Calculated properties

[r2SCAN+rVV10] C12H12EuNaO12 [C2221]: mean net atomic charge of Na from Bader analysis = 0.91 e, mean net atomic charge of Eu from Bader analysis = 2.21 e, mean net atomic charge of H from Bader analysis = 0.36 e, mean net atomic charge of C from Bader analysis = 0.64 e, mean net atomic charge of O from Bader analysis = -1.26 e
[r²SCAN] AgNi4Ir [P3m1]: volume = 13 Å^3/atom
[r²SCAN] Al3CuRh2 [Cmmm]: interband ε_2 at 0.5 eV = 51, interband ε_2 at 0.75 eV = 48, interband ε_2 at 1 eV = 32, interband ε_2 at 1.25 eV = 18, interband ε_2 at 1.5 eV = 13, interband ε_2 at 2 eV = 9.9
[PET-MAD-S 1.6 (machine-learned potential)] Al5AsSb4 [R3m], pressurized to 3 GPa: volume = 27 Å^3/atom
[HSE] wurtzstannite SnZnCu2S4, Sn_Zn (remark: further charges may be stable): (+2/+1) double donor level above the valence band = 0.47 eV, (+2/+1) double donor level below the conduction band = 0.75 eV, (+1/0) donor level above the valence band = 0.57 eV, (+1/0) donor level below the conduction band = 0.65 eV
[PET-MAD-S 1.6 (machine-learned potential)] Cd4PbS3Se2 [Imm2] (remark: without LO-TO splitting): highest optical phonon frequency at Γ = 273 cm^-1
[r²SCAN] amorphous Nb2O5–BaO–TeO2 (19 mol% Nb2O5, 10.7 mol% BaO, 70.2 mol% TeO2) (remark: a learned potential made the glass): low-frequency dielectric constant = 22.697
[HSE] NbCeRa2O6 [C2/m]: calculated bandgap energy = 2.0 eV